Q: What does r²SCAN+rVV10 give for monoclinic La2Si2O7 (001) on a tetragonal AlInP2 (001) [zincblende (100)] substrate, lattice match 3?
A: The ideal work of separation is 0.794 J/m² and the minimum interfacial distance is 2.16 Å.

Q: What does PBEsol give for Co13Pt3 (P-6m2, hexagonal)?
A: The enthalpy of formation is -0.03 eV per atom.

Q: What does r²SCAN+rVV10 give for Sr2PdBi2 (C2/m, monoclinic)?
A: The L* is 69, the CIELAB red-green coordinate a* is -5, the b* value is 2 and the CIELAB chroma is 6.

Task: estimate the r²SCAN result for Ca2RhIrO6 (C2/m, monoclinic).
Answer: modulus of rigidity 85.4 GPa, E 220 GPa, Poisson's ratio ν 0.29, ρ 6.98 g/cm³, bulk modulus of elasticity 173 GPa and Ranganathan–Ostoja-Starzewski anisotropy index 0.63